Computed values

According to HSE06 with spin–orbit coupling, electrons in Bi₂GeSe₄ [R3m, rhombohedral] has a Seebeck coefficient at 300 K (doping 1e+18 per cm³) of 46 μV/K, a Seebeck coefficient at 300 K (doping 1e+19 per cm³) of -58 μV/K, a Seebeck coefficient at 300 K (doping 1e+20 per cm³) of -81 μV/K and a Seebeck coefficient at 300 K (doping 1e+21 per cm³) of -43 μV/K. According to HSE06, electrons in O₅Sn₂W [P2₁/c, monoclinic] has a Seebeck coefficient at 300 K (doping 1e+18 per cm³) of -588 μV/K, a Seebeck coefficient at 300 K (doping 1e+19 per cm³) of -390 μV/K, a Seebeck coefficient at 300 K (doping 1e+20 per cm³) of -198 μV/K and a Seebeck coefficient at 300 K (doping 1e+21 per cm³) of -44 μV/K.